PBEsol predicts that alpha-Sn (#227) has a cell volume of 277.5 Å³, a number of atoms in the cell of 8 and a volume per atom of 34.69 Å³.
HSE06 gives CSi3 (P-6m2) a cell volume (8 atoms) of 117.7 Å³.
HSE06 gives cubic V6PtGa (#200) a cell volume (8 atoms) of 107.0 Å³.
HSE06 predicts that triclinic Y2Cr3S12 (#2) has a cell volume of 351.7 Å³ and a number of formula units Z of 1.
PBEsol gives CrRh3Zn2 (P4/mmm) a cell volume (6 atoms) of 78.71 Å³.
r2SCAN gives TaWGe2Si2 (C2/m) a cell volume (12 atoms) of 176.9 Å³.
r2SCAN predicts that monoclinic Zn2P2O7 (#14) has a cell volume (44 atoms) of 481.6 Å³.
r²SCAN+rVV10 predicts that trigonal Tl2LaTe3 (#164) has a cell volume (Z = 1) of 214.6 Å³ and a volume per atom of 35.77 Å³.